Simulation summary

Calculations on CrBaTe3 (Pbcm) with r2SCAN+rVV10 yield a magnetic moment per atom of 0.65 μB/atom. With r2SCAN+rVV10, we obtain for UP2O6F2 (P-3m1) a magnetic moment per atom of 0.00 μB/atom. With vdW-DF3-opt2, we obtain for KCsCl (R3m) a magnetic moment per atom of 0.00 μB/atom. With r2SCAN meta-GGA, we obtain for Al7GaGd8O24 (P-1) a magnetic moment per atom of 0.00 μB/atom. With r2SCAN meta-GGA, we obtain for ScGa (Cmcm) a magnetic moment per atom of 0.10 μB/atom. With r2SCAN+rVV10, we obtain for PaLa3Rb3S8 (R-3m) a magnetic moment per atom of 0.07 μB/atom. With r2SCAN+rVV10, we obtain for CuPb2O2IBr (Cm) a magnetic moment per atom of 0.00 μB/atom. Calculations on Ni2B (Cmce) with r2SCAN meta-GGA yield a magnetic moment per atom of 0.00 μB/atom. Calculations on FeAgCl3I (P1) with LDA+U yield a magnetic moment per atom of 0.83 μB/atom. Calculations on Nb with MS2 yield a magnetic moment per atom of 0.00 μB/atom. Calculations on Pd3CuAg4O8 (C2/m) with r2SCAN meta-GGA yield a magnetic moment per atom of 0.03 μB/atom. With r2SCAN+rVV10, we obtain for Al3In3SiS8 (P-1) a magnetic moment per atom of 0.00 μB/atom. With r2SCAN meta-GGA, we obtain for CePt3Be2 (P6/mmm) a magnetic moment per atom of 0.00 μB/atom. With r2SCAN meta-GGA, we obtain for TiTa2O6 (P42/mnm) a magnetic moment per atom of 0.00 μB/atom. Calculations on Rh2GdSi2 (I4/mmm) with vdW-DF3-opt2 (remark: in its own antiferromagnetic order) yield a magnetic moment per atom of 0.00 μB/atom. With r2SCAN+rVV10, we obtain for Bi3InZn3 (P3) a magnetic moment per atom of 0.00 μB/atom. With r2SCAN meta-GGA, we obtain for CuZrGeAs (P4/nmm) a magnetic moment per atom of 0.00 μB/atom. Calculations on BiLa4Te3 (I4/mmm) with r2SCAN+rVV10 yield a magnetic moment per atom of 0.00 μB/atom. Calculations on Pd14MnTa (P4/mmm) with r2SCAN meta-GGA yield a magnetic moment per atom of 0.32 μB/atom. With r2SCAN meta-GGA, we obtain for Fr2TcF6 (P-3m1) a magnetic moment per atom of 0.00 μB/atom. With r2SCAN+rVV10, we obtain for CoGeMoSe6 (P3m1) a magnetic moment per atom of 0.00 μB/atom. Calculations on CoScLuSi2 (C2/m) with r2SCAN meta-GGA yield a magnetic moment per atom of 0.09 μB/atom. Calculations on NiCoLaP2 (I-4m2) (+2% biaxial strain in the (001) plane, other dimensions held) with HSE06 hybrid DFT yield a magnetic moment per atom of 0.44 μB/atom. Calculations on Heusler Co2MnGe (-1% biaxial strain in the (111) plane) with TM yield a magnetic moment per atom of 1.25 μB/atom. Experiment gives unstrained Co2MnGe (L21, Fm-3m) a saturation moment per atom of 1.28 μB (spontaneous magnetisation at 4.2 or 5 K). Calculations on Ni5Fe4 (I4/mmm) with r2SCAN meta-GGA yield a magnetic moment per atom of 1.73 μB/atom. Calculations on TaNa7O6 (R3) with r2SCAN meta-GGA yield a magnetic moment per atom of 0.00 μB/atom. With r2SCAN meta-GGA, we obtain for HgAg2GeSe2S2 (C2) a magnetic moment per atom of 0.00 μB/atom. With r2SCAN meta-GGA, we obtain for Pu2TcN3 (Immm) a magnetic moment per atom of 0.00 μB/atom. Calculations on BiAlCl4 (R3) with r2SCAN meta-GGA yield a magnetic moment per atom of 0.00 μB/atom. With r2SCAN meta-GGA, we obtain for Pt3RuV (C2/m) a magnetic moment per atom of 0.00 μB/atom. Calculations on Ca2Co3Cd (R-3m) (spins parallel) with WC yield a magnetic moment per atom of 0.56 μB/atom. With r2SCAN meta-GGA, we obtain for Ga2SrSe4 (Fddd) a magnetic moment per atom of 0.00 μB/atom.